* BaPb2Cl6 (P-31m): r²SCAN+rVV10 basal-plane hole effective mass 2.1 m_0, hole effective mass along c 1.6 m_0
* AlPbO3 (P-31m), +1% uniaxial strain parallel to [11-20]: HSE12 theoretical minimum direct band gap 1.778 eV